According to M06-SX, TaNb3Co4Si4 (P-43m) has a cell volume V of 172.2 Å³ and a number of formula units Z of 1.

At the r2SCAN+rVV10 level, TiCoNi2Sb4 (P3m1) shows a cell volume V (Z = 1) of 150.1 Å³.

At the r2SCAN level, AuReO4 (Cmcm) shows a cell volume V (24 atoms) of 404.6 Å³.

According to EAM (force field), CoPdNi2 (R3m) has a cell volume V (hexagonal axes) of 145.8 Å³ and a number of atoms in the cell of 12.

According to PBEsol, CoNi2Zn3 (P4/mmm) has a cell volume V (Z = 1) of 68.31 Å³.

According to PBEsol, Ga7N6Sb (R3m) has a cell volume V (hexagonal axes) of 561.4 Å³ and a number of atoms in the cell of 42.

At the LDA level, ScZnAg2 (P4mm) shows a cell volume V of 66.51 Å³ and a number of formula units Z of 1.

At the PBE level, HfSn3S4O4 (Cmmm) shows a cell volume V of 417.2 Å³ and a number of formula units Z of 2.

According to r2SCAN, Cr12PdRh3 (Fm-3) has a cell volume V of 777.8 Å³ and a number of atoms in the cell of 64.

At the r2SCAN level, AgCuCdSnS4 (I-4) shows a cell volume V of 364.6 Å³, a number of atoms in the cell of 16 and a volume per atom of 22.79 Å³.

According to PBEsol, CdAs2 (I4122) has a cell volume V (12 atoms) of 296.2 Å³.

According to r2SCAN, LaCu2Au10 (Fmmm) has a cell volume V (Z = 4) of 949.0 Å³.

At the r2SCAN+D3(BJ) level, Al3SbAs2 (I-4m2) shows a cell volume V (12 atoms) of 295.7 Å³.

At the MACE-MPA-0 (machine-learned potential) level, Co2AgCu (Cm) shows a cell volume V of 104.8 Å³ and a number of atoms in the cell of 8.

At the r2SCAN level, PtNiSb4 (P2/m) shows a cell volume V of 135.2 Å³ and a number of formula units Z of 1.

At the r2SCAN+rVV10 level, KPbPmBr6 (P-31c) shows a cell volume V (Z = 2) of 674.8 Å³.

According to PBEsol, double perovskite Ba2CdWO6 (Fm-3m) has a cell volume V (Z = 4) of 578.8 Å³ and a volume per atom of 14.47 Å³.

At the r2SCAN level, PtSO4 (C2/c) shows a cell volume V of 342.2 Å³, a number of atoms in the cell of 24 and a volume per atom of 14.26 Å³.

According to rVV10, Y3C2 (R-3m) has a cell volume V (hexagonal axes) of 321.2 Å³ and a number of atoms in the cell of 15.

According to r2SCAN+rVV10, Ca2Mg2Zn4As2Te3Se2 (R3m) has a cell volume V (hexagonal axes) of 1082 Å³ and a number of formula units Z of 3.

According to GFN1-xTB (tight binding), Bi5SbTe6 (P3m1) has a cell volume V of 363.2 Å³ and a number of formula units Z of 1.

According to r2SCAN, Ni3Fe2Te2O12 (P1) has a cell volume V of 205.2 Å³ and a number of formula units Z of 1.

At the vdW-DF3-opt1 level, PdNiSn4 (P4/mmm) shows a cell volume V (Z = 1) of 127.3 Å³.

According to HSE12s, HfPtNi2 (P4/mmm) has a cell volume V (Z = 1) of 55.02 Å³.